DFT results

Calculations on gadolinium aluminate perovskite with DFT (PBEsol) (remark: in its own antiferromagnetic order) yield a magnetic moment of 0.00 μB/formula unit. With DFT (PBEsol), we obtain for Nd2CoO4 (Fmmm) (remark: not the ground state) a magnetic moment of 0.00 μB/formula unit. With r²SCAN+U, we obtain for V$_8$BaO$_{16}$ (No. 2) a magnetic moment of 10.0 μB/formula unit. Calculations on Ti2Ge (I4/mcm) with DFT (r2SCAN) yield a magnetic moment of 0.00 μB/formula unit. With r²SCAN+rVV10, we obtain for Ag$_2$GeS$_3$ (No. 19) a magnetic moment of 0.00 μB/formula unit. Calculations on zincochromite (zinc chromite) with HSEsol (remark: in its own antiferromagnetic order) yield a magnetic moment of 0.00 μB/formula unit. Calculations on IrNiPS$_3$ (No. 4) with r²SCAN+rVV10 yield a magnetic moment of 0.00 μB/formula unit. With r²SCAN+rVV10, we obtain for SnBa$_4$Sb$_4$ (No. 137) a magnetic moment of 0.00 μB/formula unit. Calculations on Co$_3$Te$_4$ (No. 227) with DFT (r2SCAN) yield a magnetic moment of 0.00 μB/formula unit. Calculations on spinel ZnCr2S4 (Fd-3m) with DFT (r2SCAN) yield a magnetic moment of 6.00 μB/formula unit. Calculations on MgCo4O8 (R3m) with r²SCAN+U yield a magnetic moment of 0.00 μB/formula unit. Calculations on Mn4NiTe2 (I4/mcm) with DFT (r2SCAN) yield a magnetic moment of 0.00 μB/formula unit. With r²SCAN+U, we obtain for NiLiAsO$_4$ (No. 63) a magnetic moment of 0.00 μB/formula unit. Calculations on aluminum metaborate (No. 5) with DFT (r2SCAN) yield a magnetic moment of 0.00 μB/formula unit. With DFT (r2SCAN), we obtain for ZnNi$_9$Sr$_2$ (No. 65) a magnetic moment of 3.78 μB/formula unit. Calculations on NaTl2Cr3F12 (C2/m) with r²SCAN+U yield a magnetic moment of 0.00 μB/formula unit. Calculations on TaV4Ru5 (P4/mmm) with DFT (r2SCAN) yield a magnetic moment of 1.61 μB/formula unit. Calculations on Mo$_3$Ba$_6$TeO$_{18}$ (No. 146) with hybrid DFT (HSE06) yield a magnetic moment of 0.00 μB/formula unit. Calculations on Sc3HfZn2 (P4/mmm) with DFT (r2SCAN) yield a magnetic moment of 0.00 μB/formula unit. Calculations on VMnLiO$_4$ (No. 62) with r²SCAN+U+rVV10 yield a magnetic moment of 0.00 μB/formula unit. Calculations on ReWS$_4$ (No. 187) with DFT (r2SCAN) (remark: another spin order may be lower) yield a magnetic moment of 0.90 μB/formula unit. Calculations on HfCo5 (F-43m) with HISS yield a magnetic moment of 7.90 μB/formula unit. With r²SCAN+rVV10, we obtain for GaCdSbS$_4$ (No. 82) a magnetic moment of 0.00 μB/formula unit. Calculations on CrNbCSi (No. 123) with LDA (VWN) (remark: another spin order may be lower) yield a magnetic moment of 1.46 μB/formula unit. With DFT (r2SCAN), we obtain for Ta$_3$Bi$_7$O$_{18}$ (No. 1) a magnetic moment of 0.00 μB/formula unit. With DFT-LDA, we obtain for Co3CuAl4 (P3m1) (remark: another spin order may be lower) a magnetic moment of 3.12 μB/formula unit. With hybrid DFT (HSE06), we obtain for Mg$_2$Bi$_4$NaO$_4$F$_9$ (No. 15) a magnetic moment of 0.00 μB/formula unit. Calculations on Cr1 Cs1 O2 (I-42d, #122) with r²SCAN+U yield a magnetic moment of 3.0 μB/formula unit. With DFT (r2SCAN), we obtain for KGe$_2$N$_3$ (No. 36) a magnetic moment of 0.00 μB/formula unit. With DFT (r2SCAN), we obtain for Sn$_2$Hf$_5$Na$_2$B$_8$ (No. 164) a magnetic moment of 0.00 μB/formula unit. Calculations on LaCdSi (P-6m2) with DFT (r2SCAN) yield a magnetic moment of 0.00 μB/formula unit. Calculations on V$_8$Sc$_7$MnO$_{32}$ (No. 1) with DFT (r2SCAN) (remark: the magnetic order is undecided) yield a magnetic moment of 4.00 μB/formula unit.